Computed values

r²SCAN predicts that BiCd$_2$SbO$_6$ (R3) has an entropy of lattice vibrations at 50 K of 26 J/(mol K), an entropy of lattice vibrations at 100 K of 78 J/(mol K), an entropy of lattice vibrations at 200 K of 174 J/(mol K), an entropy of lattice vibrations at 298 K of 250 J/(mol K), an entropy of lattice vibrations at 600 K of 406 J/(mol K) and an entropy of lattice vibrations at 1000 K of 529 J/(mol K). r²SCAN gives Zr5C4N (R-3m) an entropy of lattice vibrations at 50 K of 5 J/(mol K), an entropy of lattice vibrations at 100 K of 32 J/(mol K), an entropy of lattice vibrations at 200 K of 105 J/(mol K), an entropy of lattice vibrations at 298 K of 173 J/(mol K), an entropy of lattice vibrations at 600 K of 322 J/(mol K) and an entropy of lattice vibrations at 1000 K of 444 J/(mol K). r²SCAN gives Sc3PbC (Pm-3m) an entropy of lattice vibrations at 50 K of 12.0 J/(mol K), an entropy of lattice vibrations at 100 K of 41.5 J/(mol K), an entropy of lattice vibrations at 200 K of 95.5 J/(mol K), an entropy of lattice vibrations at 298 K of 136.5 J/(mol K), an entropy of lattice vibrations at 600 K of 217.0 J/(mol K) and an entropy of lattice vibrations at 1000 K of 279.5 J/(mol K). r²SCAN predicts that Ca$_3$CuIrO$_6$ (C2/c) has an entropy of lattice vibrations at 50 K of 13 J/(mol K), an entropy of lattice vibrations at 100 K of 56 J/(mol K), an entropy of lattice vibrations at 200 K of 154 J/(mol K), an entropy of lattice vibrations at 298 K of 235 J/(mol K), an entropy of lattice vibrations at 600 K of 406 J/(mol K) and an entropy of lattice vibrations at 1000 K of 541 J/(mol K).